Calculated properties

- MgHg3S4 (space group R3m): HSE unit cell volume (hexagonal axes, 24 atoms) 604.3 Å³, volume per atom 25.18 Å³
- Zn3Ta2O8 (space group Cmce): r2SCAN+D3(BJ)-ATM unit-cell volume 624.9 Å³, number of atoms in the cell 52, volume per atom 12.02 Å³
- CaMgSi2O6 diopside: MS2 volume of the conventional unit cell 438.4 Å³, number of formula units Z 4, volume per atom 10.96 Å³
- Ra4TeSH4 (space group Cmmm): PET-MAD-S 1.6 (machine-learned potential) unit-cell volume (20 atoms) 565.0 Å³
- Zr5Ge4 (space group P4/m): r²SCAN unit cell volume 188.7 Å³, number of formula units Z 1
- Ba3SrSn2O6 (space group P-3m1): r²SCAN unit cell volume (12 atoms) 240.6 Å³
- ZrGa2 (space group I41/amd): r²SCAN unit cell volume (24 atoms) 424.3 Å³
- Ca2CuZn2P3 (space group P63/mmc): r2SCANh cell volume (Z = 2) 300.0 Å³